DFT results

According to PBEsol, BiInHf2O8 (P2) has a unit-cell volume of 151.3 Å³, a number of atoms in the cell of 12 and a volume per atom of 12.61 Å³.